Calculated properties

r²SCAN predicts that hexagonal Ta3S4 in P6_3/m has an Im ε_inter at ħω = 0.5 eV of 17, an Im ε_inter at ħω = 0.75 eV of 6.5, an Im ε_inter at ħω = 1 eV of 3.5, an Im ε_inter at ħω = 1.25 eV of 5.9, an Im ε_inter at ħω = 1.5 eV of 17 and an Im ε_inter at ħω = 2 eV of 11. r2SCAN+rVV10 predicts that tetragonal Ga2GeBi in I-42d has an Im ε_inter at ħω = 0.5 eV of 7.4, an Im ε_inter at ħω = 0.75 eV of 3.6, an Im ε_inter at ħω = 1 eV of 3.4, an Im ε_inter at ħω = 1.25 eV of 5.9, an Im ε_inter at ħω = 1.5 eV of 8.2 and an Im ε_inter at ħω = 2 eV of 8.5. r²SCAN predicts that monoclinic Mo2Ho2C3 in C2/m has an Im ε_inter at ħω = 3 eV of 13 and an Im ε_inter at ħω = 5 eV of 9.1. r²SCAN gives tetragonal Rh2CrSc in P4/mmm an Im ε_inter at ħω = 3 eV of 11 and an Im ε_inter at ħω = 5 eV of 14. r²SCAN gives orthorhombic Ga3Cu3Ti2 in Pmmm an Im ε_inter at ħω = 0.5 eV of 70, an Im ε_inter at ħω = 0.75 eV of 38, an Im ε_inter at ħω = 1 eV of 26, an Im ε_inter at ħω = 1.25 eV of 18, an Im ε_inter at ħω = 1.5 eV of 15 and an Im ε_inter at ħω = 2 eV of 13. r2SCAN+rVV10 predicts that In2Sn2Bi in I4/mmm has an Im ε_inter at ħω = 0.5 eV of 152, an Im ε_inter at ħω = 0.75 eV of 86, an Im ε_inter at ħω = 1 eV of 79, an Im ε_inter at ħω = 1.25 eV of 49, an Im ε_inter at ħω = 1.5 eV of 39 and an Im ε_inter at ħω = 2 eV of 34. r²SCAN predicts that La2PdSi3 in P6/mmm has an Im ε_inter at ħω = 0.5 eV of 18, an Im ε_inter at ħω = 0.75 eV of 18, an Im ε_inter at ħω = 1 eV of 19, an Im ε_inter at ħω = 1.25 eV of 19, an Im ε_inter at ħω = 1.5 eV of 21 and an Im ε_inter at ħω = 2 eV of 18. r²SCAN gives tetragonal In3ZnBa in I-4m2 an Im ε_inter at ħω = 0.5 eV of 45, an Im ε_inter at ħω = 0.75 eV of 18, an Im ε_inter at ħω = 1 eV of 16, an Im ε_inter at ħω = 1.25 eV of 18, an Im ε_inter at ħω = 1.5 eV of 23 and an Im ε_inter at ħω = 2 eV of 23. r²SCAN gives hexagonal ordered ZrAs0.5P0.5 in P6_3/mmc an Im ε_inter at ħω = 3 eV of 11 and an Im ε_inter at ħω = 5 eV of 9.2. r²SCAN gives cubic InCo4Y in F-43m an Im ε_inter at ħω = 0.5 eV of 97, an Im ε_inter at ħω = 0.75 eV of 57, an Im ε_inter at ħω = 1 eV of 32, an Im ε_inter at ħω = 1.25 eV of 21, an Im ε_inter at ħω = 1.5 eV of 22 and an Im ε_inter at ħω = 2 eV of 23. r²SCAN predicts that tetragonal Ir12Hf3Sc in P4/mmm has an Im ε_inter at ħω = 3 eV of 23 and an Im ε_inter at ħω = 5 eV of 16. r²SCAN predicts that RhPtZn2 in Fm-3m has an Im ε_inter at ħω = 3 eV of 13 and an Im ε_inter at ħω = 5 eV of 4.6. r2SCAN+rVV10 predicts that LaZrSb2 in R-3m has an Im ε_inter at ħω = 0.5 eV of 19, an Im ε_inter at ħω = 0.75 eV of 13, an Im ε_inter at ħω = 1 eV of 9.7, an Im ε_inter at ħω = 1.25 eV of 10, an Im ε_inter at ħω = 1.5 eV of 11 and an Im ε_inter at ħω = 2 eV of 12. r²SCAN predicts that tetragonal Ga5CuY in P4/mmm has an Im ε_inter at ħω = 0.5 eV of 84, an Im ε_inter at ħω = 0.75 eV of 66, an Im ε_inter at ħω = 1 eV of 49, an Im ε_inter at ħω = 1.25 eV of 28, an Im ε_inter at ħω = 1.5 eV of 27 and an Im ε_inter at ħω = 2 eV of 29. r²SCAN gives trigonal Bi2RhNi in P-3m1 an Im ε_inter at ħω = 3 eV of 17 and an Im ε_inter at ħω = 5 eV of 6.5. r²SCAN gives La3Pt6Zn2 in Im-3m an Im ε_inter at ħω = 0.5 eV of 60, an Im ε_inter at ħω = 0.75 eV of 49, an Im ε_inter at ħω = 1 eV of 35, an Im ε_inter at ħω = 1.25 eV of 29, an Im ε_inter at ħω = 1.5 eV of 24 and an Im ε_inter at ħω = 2 eV of 17. r²SCAN gives hexagonal GeNbS2 in P6_3/mmc an Im ε_inter at ħω = 0.5 eV of 51, an Im ε_inter at ħω = 0.75 eV of 11, an Im ε_inter at ħω = 1 eV of 10, an Im ε_inter at ħω = 1.25 eV of 9.2, an Im ε_inter at ħω = 1.5 eV of 6.6 and an Im ε_inter at ħω = 2 eV of 13. r2SCAN+rVV10 predicts that orthorhombic ZnSrSb2 in Pnma has an Im ε_inter at ħω = 0.5 eV of 33, an Im ε_inter at ħω = 0.75 eV of 29, an Im ε_inter at ħω = 1 eV of 18, an Im ε_inter at ħω = 1.25 eV of 17, an Im ε_inter at ħω = 1.5 eV of 21 and an Im ε_inter at ħω = 2 eV of 8.7. r²SCAN predicts that trigonal ZnPdTi in P-3m1 has an Im ε_inter at ħω = 0.5 eV of 90, an Im ε_inter at ħω = 0.75 eV of 75, an Im ε_inter at ħω = 1 eV of 49, an Im ε_inter at ħω = 1.25 eV of 33, an Im ε_inter at ħω = 1.5 eV of 25 and an Im ε_inter at ħω = 2 eV of 19. r²SCAN predicts that orthorhombic Ag6La5Sr in Cmmm has an Im ε_inter at ħω = 0.5 eV of 49, an Im ε_inter at ħω = 0.75 eV of 32, an Im ε_inter at ħω = 1 eV of 24, an Im ε_inter at ħω = 1.25 eV of 15, an Im ε_inter at ħω = 1.5 eV of 11 and an Im ε_inter at ħω = 2 eV of 11. r²SCAN gives hexagonal Cu6ScY2 in P6/mmm an Im ε_inter at ħω = 3 eV of 9.6 and an Im ε_inter at ħω = 5 eV of 4.5. r²SCAN gives Y5Sn3Ge in P63/mcm an Im ε_inter at ħω = 3 eV of 9.9 and an Im ε_inter at ħω = 5 eV of 9.8. r²SCAN predicts that Hf4AlC2O in P-6m2 has an Im ε_inter at ħω = 3 eV of 13 and an Im ε_inter at ħω = 5 eV of 8.0. r²SCAN predicts that cubic ScPd6O8 in Fm-3m has an Im ε_inter at ħω = 3 eV of 8.4 and an Im ε_inter at ħω = 5 eV of 5.2.